DFT results

* amorphous Zr33.33O66.67 (at.%), Au in an interstitial position (Au(i)), site average: HSE06 (remark: this method failed its lab check; a learned potential made the glass) ε(3+/2+) − Ev 1.81 eV, Ec − ε(3+/2+) 3.39 eV, ε(2+/+) − Ev 1.25 eV, Ec − ε(2+/+) 3.95 eV, ε(+/0) − Ev 3.95 eV, donor ionization energy (+/0) 1.26 eV